Simulation summary

Compound	Symmetry	Case	experimental value	Method	Calculated band gap E_g [eV]
LiBF4	I41/a	-	-	an optimally tuned hybrid	15.31
KBr2Cl	P4/nmm, tetragonal	-	-	r2SCAN+rVV10	1.68
rock-salt CsBr	Fm-3m	-	CsBr (CsCl type, Pm-3m): band gap = 7.3 eV (mostly low-temperature values)	HSE06@PBE	5.56
HfTiCo3GeSi3	Pm	+4.5% shear strain between [010] and [001]	-	PBEsol	0.00
Mg4Se3S	R3m	-	-	HSE06	3.69
columbium carbide (NbC)	Pm-3m, cubic	-	NbC (phase not stated): band gap = 0 eV (a metal, no gap)	LDA	0.00
SnCaK2O4	C2/m, monoclinic	-	-	r2SCAN	2.96
cubic mercury difluoride	-	-	-	HSE06	2.88
CuLi3O3	P42/mnm, tetragonal	-	CuLi3O3 (phase not stated): band gap = 0.88 eV (298 K, n-type)	HSE06	2.93
V3Al3P8	R3, rhombohedral	-	-	LAK	0.00
zirconium(IV) oxide (ZrO2)	P42/nmc, tetragonal	-	band gap = 5.8 eV (tetragonal)	HSE06	5.67
half-Heusler yttrium platinum bismuth	-	-	-	r2SCAN+rVV10	0.00